Calculations on a native strontium interstitial (Sr_i) in SrSc2F8 (space group C2/m) with r2SCAN with HSE06 band edges (remark: further charges may be stable) yield an unpaired electron number in the q = +2 state of 0.00 and an unpaired electron number in the q = +1 state of 1.
Calculations on arsenic substituting for sulfur (AsS) in HfS3 (space group P2_1/m) (site multiplicity 2, Wyckoff letter e, coordinates 0.03 0.25 0.83) with r2SCAN+rVV10 with HSE06 band edges yield an unpaired electron number in the q = +3 state of 0.00, an unpaired electron number in the q = +2 state of 1, an unpaired electron number in the q = +1 state of 0.00, an unpaired electron number in the q = 0 state of 1 and an unpaired electron number in the q = -1 state of 0.00.
With r2SCAN+rVV10 with HSE06 band edges, we obtain for the aluminum vacancy (VAl) in Al4SnSe7 (space group Pc) (2a site at (0.5, 0.07, 0.0)) an unpaired electron number in the q = -1 state of 0.00, an unpaired electron number in the q = -2 state of 1 and an unpaired electron number in the q = -3 state of 0.00.
Calculations on sulfur substituting for fluorine (SF) in tetragonal LaOF with r2SCAN with HSE06 band edges yield an unpaired electron number in the q = +3 state of 2, an unpaired electron number in the q = +2 state of 1, an unpaired electron number in the q = +1 state of 0.00 and an unpaired electron number in the q = -1 state of 0.00.
Calculations on arsenic substituting for chromium (AsCr) in zircon-type CaCrO4 with r2SCAN with HSE06 band edges (remark: further charges may be stable) yield an unpaired electron number in the q = 0 state of 1 and an unpaired electron number in the q = -1 state of 0.00.
With r2SCAN+rVV10 with HSE06 band edges, we obtain for nitrogen substituting for tellurium (NTe) in BaAl2Te4 (space group P4/nbm) (remark: further charges may be stable) an unpaired electron number in the q = 0 state of 1 and an unpaired electron number in the q = -1 state of 0.00.
With r2SCAN with HSE06 band edges, we obtain for the oxygen vacancy (VO) in Ge(TeO3)2 (space group P2_1/c) (site multiplicity 4, Wyckoff letter e, coordinates 0.19 0.09 0.24) (remark: further charges may be stable) an unpaired electron number in the q = +2 state of 0.00, an unpaired electron number in the q = +1 state of 1 and an unpaired electron number in the q = 0 state of 0.00.
Calculations on C on As's site in MgSiAsP (space group Cc) with r2SCAN with HSE06 band edges (remark: further charges may be stable) yield an unpaired electron number in the q = 0 state of 1 and an unpaired electron number in the q = -1 state of 0.00.
With r2SCAN+rVV10 with HSE06 band edges, we obtain for antimony substituting for selenium (SbSe) in HfSe3 (space group P2_1/m) (site multiplicity 2, Wyckoff letter e, coordinates 0.61 0.25 0.83) an unpaired electron number in the q = +2 state of 1, an unpaired electron number in the q = +1 state of 0.00, an unpaired electron number in the q = 0 state of 1 and an unpaired electron number in the q = -1 state of 0.00.
With r2SCAN with HSE06 band edges, we obtain for a native platinum interstitial (Pt_i) in Li2PtH6 (space group Fm-3m) (remark: further charges may be stable) an unpaired electron number in the q = -2 state of 0.00.
Calculations on S vacancy in Ba2TiS4 (space group Pnma) (site 8d at 0.17 0.51 0.65) with r2SCAN+rVV10 with HSE06 band edges (remark: further charges may be stable; From another starting structure this defect rearranged the whole cell, so a lower form exists, its energies are upper limits, and its levels may be wrong) yield an unpaired electron number in the q = +2 state of 0.00, an unpaired electron number in the q = +1 state of 1 and an unpaired electron number in the q = 0 state of 0.00.
With r2SCAN with HSE06 band edges, we obtain for Cl on O's site in Ba3Bi2(PO4)4 (space group C2/c) (site 8f at 0.07 0.09 0.05) an unpaired electron number in the q = +1 state of 0.00, an unpaired electron number in the q = 0 state of 1 and an unpaired electron number in the q = -1 state of 0.00.